Simulation summary

When rutile-type IrO2 is calculated with r2SCAN, the volume of the conventional unit cell (6 atoms) is 63.66 Å³. We ran r2SCAN on PdAu3Ag in P3m1 and found that its volume of the conventional unit cell is 96.05 Å³ and its number of formula units Z is 1. We ran r2SCAN on Tb2PbO in P4/nmm and found that its volume of the conventional unit cell (Z = 2) is 180.8 Å³. We ran PBE+D3(BJ) on V2Mo2O11 in R-3m, No. 166 and found that its volume of the conventional unit cell (hexagonal axes, Z = 3) is 634.1 Å³ and its volume per atom is 14.09 Å³. We ran r2SCAN on CsKSiF2Br2Cl2 in F222, No. 22 and found that its volume of the conventional unit cell is 1002 Å³, its number of formula units Z is 4 and its volume per atom is 27.83 Å³. We ran r2SCAN on ordered NiGe0.125Si0.875 in P-1, No. 2 and found that its volume of the conventional unit cell (32 atoms) is 386.2 Å³. We ran PBEsol on Ni7Si in P-6m2, No. 187 and found that its volume of the conventional unit cell (8 atoms) is 83.05 Å³. When Nd5Pd2Bi in I4/mcm is calculated with r2SCAN, the volume of the conventional unit cell is 917.1 Å³, the number of formula units Z is 4 and the volume per atom is 28.66 Å³. When CsRb2Mn3F9 in P63/mmc, No. 194 is calculated with PBE+U, the volume of the conventional unit cell is 511.5 Å³, the number of atoms in the cell is 30 and the volume per atom is 17.05 Å³. When PtPd2NiSi4 in Pm, No. 6 is calculated with PET-OMAD-S (machine-learned potential), the volume of the conventional unit cell (Z = 1) is 111.8 Å³. We ran HSE06 on double perovskite Ba2LuNbO6 and found that its volume of the conventional unit cell is 587.6 Å³, its number of atoms in the cell is 40 and its volume per atom is 14.69 Å³. When Li2SnWO6 in R3, No. 146 is calculated with PET-OMat-S (machine-learned potential), the volume of the conventional unit cell (hexagonal axes) is 325.8 Å³ and the number of formula units Z is 3. When Ca3NiTaO7 in I4mm, No. 107 is calculated with PBE+U, the volume of the conventional unit cell is 307.0 Å³ and the number of atoms in the cell is 24. We ran r2SCAN on Hf2CAs in R3m, No. 160 and found that its volume of the conventional unit cell (hexagonal axes, 12 atoms) is 190.3 Å³. When HgSb2S4 in C2/m, No. 12 is calculated with PBEsol, the volume of the conventional unit cell is 677.3 Å³, the number of atoms in the cell is 28 and the volume per atom is 24.19 Å³. We ran r2SCAN on Ba3Y2ReO9 in P-3m1 and found that its volume of the conventional unit cell is 231.4 Å³ and its number of formula units Z is 1. When Ba3Mg4Au4 in Immm, No. 71 is calculated with PBEsol, the volume of the conventional unit cell is 579.4 Å³ and the number of formula units Z is 2. When Nb2O5 in Pmmn is calculated with MACE-MPA-0 (machine-learned potential), the volume of the conventional unit cell (Z = 2) is 206.1 Å³ and the volume per atom is 14.72 Å³. When Hg2Cd2S3Se in P3m1 is calculated with PET-OMat-S (machine-learned potential), the volume of the conventional unit cell is 220.1 Å³ and the number of formula units Z is 1. We ran HSE06 on B7N6Sb in R3m and found that its volume of the conventional unit cell (hexagonal axes) is 317.5 Å³ and its number of formula units Z is 3. We ran r2SCAN on Nb4Fe4Ru4Al3Ga in P-43m, No. 215 and found that its volume of the conventional unit cell is 219.6 Å³ and its number of atoms in the cell is 16. We ran PBEsol on BaSr2RhO5 in Immm and found that its volume of the conventional unit cell (Z = 2) is 265.5 Å³ and its volume per atom is 14.75 Å³. When ordered GaSe0.5S0.5 in P3m1, No. 156 is calculated with SevenNet-l3i5+D3(BJ) (machine-learned potential), the volume of the conventional unit cell (8 atoms) is 184.0 Å³. When Rb3Ho2BiS6 in C2/m, No. 12 is calculated with r2SCAN+rVV10, the volume of the conventional unit cell is 651.6 Å³ and the number of atoms in the cell is 24.